We ran r2SCAN meta-GGA on TlV3O8 [Pc] and found that its mass density is 3.70 g/cm^3, its energy relative to the most stable decomposition products is 25 meV/atom and its cohesive energy Ec is 5.55 eV per atom.
When HfBa2PoO6 [C2/m] is calculated with DFT (PBEsol), the mass density is 8.12 g/cm^3.
When NH4Se2Br3 [C2] is calculated with r2SCAN+D4, the mass density is 2.92 g/cm^3 and the energy relative to the most stable decomposition products is 49 meV/atom.
When CoMnB [Pmma] is calculated with r2SCAN meta-GGA, the mass density is 7.20 g/cm^3, the cohesive energy Ec is 4.99 eV per atom and the electronic DOS g(EF) is 0.275 per eV per atom.
When CrMg3NaO5 [C2/m] is calculated with r2SCAN+U, the mass density is 3.95 g/cm^3 and the energy relative to the most stable decomposition products is 35 meV/atom.
We ran r2SCAN meta-GGA on VMnF6 [R-3] and found that its mass density is 3.55 g/cm^3, its energy relative to the most stable decomposition products is -18 meV/atom and its cohesive energy Ec is 4.73 eV per atom.
When HgMg3Ca4 [Im-3m] is calculated with r2SCAN meta-GGA, the mass density is 3.03 g/cm^3, the energy relative to the most stable decomposition products is 49 meV/atom, the cohesive energy Ec is 1.93 eV per atom and the electronic DOS g(EF) is 0.74 per eV per atom.
Measurements on Cu3SbSe4 (I-42m) find a density of 6 g/cm³ (298 K, pycnometric). We ran r2SCAN meta-GGA on famatinite-type Cu3SbSe4 and found that its mass density is 5.76 g/cm^3, its energy relative to the most stable decomposition products is -13 meV/atom, its cohesive energy Ec is 3.28 eV per atom and its electronic DOS g(EF) is 0.24 per eV per atom.